DFT results

r²SCAN run on monoclinic Sn2Hg2Sr (C2/m, monoclinic) finished: spectral extent of optical hyperbolicity = 0.00 eV, mean interband ε″ (800–2500 nm) = 32